Compound	Symmetry	Case	Theory	Remark	Result
C13H17ClN4O4	#4	-	r2SCAN+rVV10	-	field gradient Vzz (Cl) 34.6 ×10²¹ V/m²; field gradient's asymmetry (Cl) 0.01; quadrupole coupling size (Cl) 68.3 MHz; highest NQR line (Cl) 34.1 MHz
PbNiF6	#148	(01-12) facet	DFT (r2SCAN)	-	surface ionization energy 8.6 eV
GdZr6MoO16	#5	-	DFT (r2SCAN)	the magnetic order is undecided	largest atomic moment 6.87 μB; magnetisation 0.34 T; lead of parallel spins over the best other order 0.0 meV per magnetic atom
La2Ru2Ge	#15	-	DFT (r2SCAN)	-	bulk modulus 95 GPa
KLaSi2O6	Fm-3m	-	DFT-PBEsol	-	volume 10 Å³ per atom
RhCo3	#166	Co-site Ni (site 4 of 4), 16.7% Ni	PBEsol+DMFT	-	largest lasting moment of a d shell in the paramagnet 0.780 μB; largest instantaneous moment of a d shell 1.629 μB
Cd5S3SeTe	#160	-	DFT (LDA)	doubtful: it includes the strain energy of another functional's geometry	formation energy -0.5 eV per atom
Ba3Rh6ZnCd2	#12	-	PET-OMat-S (machine-learned potential)	-	bulk modulus 59 GPa